Simulation summary

formula & space group & method & result \\
\hline
trigonal Sc2TeO6 & P-31m & r2SCAN & volume of the conventional unit cell (Z = 1) 101.6 Å³; volume per atom 11.29 Å³ \\
hexagonal MgRh6GeAs3 & P-6m2 & r2SCAN & volume of the unit cell (Z = 1) 166.1 Å³; volume per atom 15.10 Å³ \\
RbCuWO4 & I-4 & CHGNet 0.3.0 (machine-learned potential) & cell volume 287.9 Å³; number of atoms in the cell 14; volume per atom 20.56 Å³ \\
tetragonal gallium aluminum arsenide GaAl3As4 & I-42m & PBE+D3 & cell volume 372.1 Å³; number of formula units Z 2 \\